DFT results

N_O in monoclinic divanadium pentoxide [Cc] (site 4a: 0.33 0.5 0.32) was studied in r2SCAN with HSE06 band edges (remark: further charges may be stable), where its 300 K emission peak width (FWHM) for capture of a VBM hole by the -1 charge state equals 0.61 eV. F_O in tetragonal tungsten(VI) oxytetrafluoride [I4] was studied in r2SCAN+rVV10 with HSE06 band edges (remark: further charges may be stable; Its formation energy is below zero at every Fermi level, so either the crystal takes up this defect in bulk, or a competing phase that would limit it isn't listed), where its 300 K emission peak width (FWHM) for capture of a VBM hole by the 0 charge state equals 0.63 eV. Within r2SCAN+rVV10 with HSE06 band edges, V_Sb in hexagonal K6Na3GaSb4 [P63/mmc] (site 2a: 0 0 0) (remark: further charges may be stable) is found to have a 300 K emission peak width (FWHM) for capture of a VBM hole by the +1 charge state of 0.24 eV. Se_Al in trigonal Mg2Al2Se5 [P-3m1] was studied in r2SCAN+rVV10 with HSE06 band edges (remark: further charges may be stable), where its emission FWHM at 300 K for electron capture in charge state 0 equals 0.45 eV.